r2SCAN+rVV10 with dielectric-dependent hybrid r2SCAN band edges predicts that Fd-3m Ge(110) on P-4m2 Si3Ge(112) [diamond structure (110)] (remark: not checked against measurements) has a valence offset (film less substrate) of 0.59 eV and a conduction offset (film less substrate) of 0.41 eV.

r2SCAN+rVV10 with HSE06 band edges predicts that a CdZnTe₂(100) [zincblende (110)]/Cu₂HgGeS₄(110) stack has a valence offset (film less substrate) of 0.24 eV and a conduction offset (film less substrate) of 0.69 eV.

r2SCAN+rVV10 with HSE06 band edges predicts that I-42d AgAlS2(101) on I-42d ZnGeP2(101), fit 3 (remark: this method missed its lab check) has a valence offset (film less substrate) of -0.68 eV and a conduction offset (film less substrate) of 0.64 eV.

r2SCAN+rVV10 with HSE06 band edges gives a TlInS₂(0001)/Lu₂Si₂O₇(110) stack a valence offset (film less substrate) of 3.69 eV and a conduction offset (film less substrate) of -2.25 eV.

r2SCAN+rVV10 with HSE06 band edges gives a tetragonal BaTiO₃(110)/BiFeO₃(11-20) stack a valence offset (film less substrate) of -0.515 eV and a conduction offset (film less substrate) of -0.611 eV.

r2SCAN+rVV10 with HSE06 band edges predicts that a hexagonal GaN(10-10)/Cu₂HgSiSe₄(110) stack has a valence offset (film less substrate) of -0.948 eV and a conduction offset (film less substrate) of 1.21 eV.

r2SCAN+rVV10 with HSE06 band edges predicts that C2/c Ta2O5(100) on Pca21 HfO2(210) has a valence offset (film less substrate) of -0.30 eV and a conduction offset (film less substrate) of -1.65 eV.

r2SCAN+rVV10 with HSE06 band edges predicts that an YNiSb(110)/tetragonal HfO₂(100) stack has a valence offset (film less substrate) of 3.72 eV and a conduction offset (film less substrate) of -2.18 eV.